Computed values

According to DFT (r2SCAN), BaZnIn (space group P6̄m2) has a density of states at the Fermi energy of 0.48 per eV per atom.
According to DFT (r2SCAN), Y3ZnC (space group Pm-3m) has a density of states at the Fermi energy of 0.47 per eV per atom.